With LDA, we obtain for SrTiNiAs2 in I-4m2 a density of electronic states g(E) within roughly 0.2 eV on either side of the Fermi level of 0.222 states/eV per atom.
Calculations on CuHfN2 in P3m1, trigonal with PBEsol yield a density of electronic states g(E) within roughly 0.2 eV on either side of the Fermi level of 0.868 states/eV per atom, an avg. Fermi velocity vF of 2.602 10⁵ m/s, a Hill-averaged shear modulus GH of 74.30 GPa, a Hill Young's modulus EH of 198.8 GPa, an elastic stiffness constant C11 of 347.3 GPa and an elastic stiffness constant C12 of 160.2 GPa.
Calculations on Co3MgC in Pm-3m, cubic (on the lattice of Co3ZnC) with LDA (VWN) yield a density of electronic states g(E) within roughly 0.2 eV on either side of the Fermi level of 0.850 states/eV per atom, a spin polarization P close to the Fermi level of -27.89 % and a highest spin moment of any atom of 0.302 μB.
With AM05, we obtain for Zr2AuZn in Pmmm a density of electronic states g(E) within roughly 0.2 eV on either side of the Fermi level of 0.990 states/eV per atom and an avg. Fermi velocity vF of 3.945 10⁵ m/s.
With HSE06, we obtain for Pd6SbTe2 in I4mm, tetragonal (+1% biaxial strain in the (001) plane) a density of electronic states g(E) within roughly 0.2 eV on either side of the Fermi level of 0.333 states/eV per atom, a strain energy per atom of 1.104 meV atom⁻¹ and a mean biaxial stress (tension positive) of 0.852 GPa.
Calculations on SrAuNiZn in R3m with MS2 yield a density of electronic states g(E) within roughly 0.2 eV on either side of the Fermi level of 0.577 states/eV per atom and an avg. Fermi velocity vF of 4.808 10⁵ m/s.
With HSE06, we obtain for Co2NiAl in Fm-3m, cubic a density of electronic states g(E) within roughly 0.2 eV on either side of the Fermi level of 0.342 states/eV per atom, a spin polarization P close to the Fermi level of -22.56 % and a highest spin moment of any atom of 1.325 μB.
With PBEsol+SOC, we obtain for CaPr2S3 in P-3m1 (on the lattice of CaLu2S3) a density of electronic states g(E) within roughly 0.2 eV on either side of the Fermi level of 2.023 states/eV per atom, a highest spin moment of any atom of 1.883 μB and a highest atom-resolved orbital moment mL in absolute value of 1.570 μB.
With HSE12s, we obtain for Fe4Pt3Pd2 in C2/m a density of electronic states g(E) within roughly 0.2 eV on either side of the Fermi level of 0.334 states/eV per atom, a spin polarization P close to the Fermi level of -33.75 % and a highest spin moment of any atom of 3.683 μB.
Calculations on ScTi5 in P-62m, hexagonal (on the lattice of ScZr5) with r2SCAN yield a density of electronic states g(E) within roughly 0.2 eV on either side of the Fermi level of 1.469 states/eV per atom.
With r2SCAN, we obtain for YPt2Ge2 in P4/nmm, tetragonal (at 6 GPa) (remark: doubtful: the cell's symmetry or starting geometry may have kept it from a lower structure) a density of electronic states g(E) within roughly 0.2 eV on either side of the Fermi level of 0.534 states/eV per atom.
With PBEsol, we obtain for MoFe2B4 in Immm, orthorhombic a density of electronic states g(E) within roughly 0.2 eV on either side of the Fermi level of 0.534 states/eV per atom, a spin polarization P close to the Fermi level of -61.95 % and a highest spin moment of any atom of 0.716 μB.
Calculations on TaW5Mo4 in P4/mmm, tetragonal (+1.5% biaxial strain in the (001) plane) with PBEsol (remark: doubtful) yield a density of electronic states g(E) within roughly 0.2 eV on either side of the Fermi level of 0.556 states/eV per atom.
With LDA, we obtain for Sr2HfTiSe6 in P4mm, tetragonal (at 0.5 GPa) a density of electronic states g(E) within roughly 0.2 eV on either side of the Fermi level of 0.193 states/eV per atom.
Calculations on VRe in P21/m, monoclinic (+3% shear strain between [010] and [100]) with BLYP yield a density of electronic states g(E) within roughly 0.2 eV on either side of the Fermi level of 0.638 states/eV per atom and an avg. Fermi velocity vF of 5.240 10⁵ m/s.
With LAK, we obtain for CrPd3 in I4/mmm, tetragonal (at 5 GPa) a density of electronic states g(E) within roughly 0.2 eV on either side of the Fermi level of 1.145 states/eV per atom, a spin polarization P close to the Fermi level of 65.29 % and a highest spin moment of any atom of 3.468 μB.
Calculations on TaNbNi in Ima2, orthorhombic with LDA yield a density of electronic states g(E) within roughly 0.2 eV on either side of the Fermi level of 1.127 states/eV per atom.
Calculations on YbZn in Pm-3m (on the lattice of YbPt) with r2SCAN (remark: doubtful: the average over energy may be far from the value at the Fermi level itself, and can even change the other way) yield a density of electronic states g(E) within roughly 0.2 eV on either side of the Fermi level of 1.258 states/eV per atom.
Calculations on Rb2Al2PbSn in P4mm, tetragonal (+6.75% shear strain between [110] and [001]) with HSE06 (remark: doubtful) yield a density of electronic states g(E) within roughly 0.2 eV on either side of the Fermi level of 0.112 states/eV per atom.
With PBEsol, we obtain for Co2Sn3Pb in Fmm2 (at 8 GPa) a density of electronic states g(E) within roughly 0.2 eV on either side of the Fermi level of 0.481 states/eV per atom.
Calculations on hexagonal uranium disilicide (+3% biaxial strain in the (10-10) plane, other dimensions held) with HSE06 yield a density of electronic states g(E) within roughly 0.2 eV on either side of the Fermi level of 0.499 states/eV per atom, a spin polarization P close to the Fermi level of 21.25 %, a highest spin moment of any atom of 1.993 μB, a strain energy per atom of -42.05 meV atom⁻¹ and a mean biaxial stress (tension positive) of 6.160 GPa.
With LDA, we obtain for HfSn3Zr4P2 in Fmmm a density of electronic states g(E) within roughly 0.2 eV on either side of the Fermi level of 0.883 states/eV per atom.
With HSE06, we obtain for Cu4AgIn in C2/m (on the lattice of Au4AgIn) a density of electronic states g(E) within roughly 0.2 eV on either side of the Fermi level of 0.268 states/eV per atom.
With PBEsol, we obtain for the VSn2(101) surface in I4/mcm, tetragonal (10.3 Å film) a density of electronic states g(E) within roughly 0.2 eV on either side of the Fermi level of 0.783 states/eV per atom.